Compound; Symmetry; System; Functional; Remark; Formation energy from the elements [eV atom⁻¹]; lab value
AuC2Nb4S; P-6m2; -; r²SCAN; -; -0.72; -
tellurium; R-3m; no spin; r²SCAN+rVV10; -; 0.07; Te (amorphous): formation enthalpy = 2.7 kcal/mol (298 K)
cubic silicon diphosphate; Pa-3; -; r²SCAN+rVV10; -; -2.51; -
PbSe3Tl4; I4/mcm; -; r²SCAN+rVV10; -; -0.48; -
BaMo4O8(PO4)2; I-42m; -; r²SCAN; -; -2.38; -
Ir4O19Sr7; P-1; -; r²SCAN; -; -1.99; -
Sc3Ni8Cu; R3m; -; r²SCAN; -; -0.40; -
NbZn3Zr4; P4/mmm; -; SevenNet-0 (machine-learned potential); doubtful: it relaxed to a cell whose proportions differ from the given one's by over 8%; -0.15; -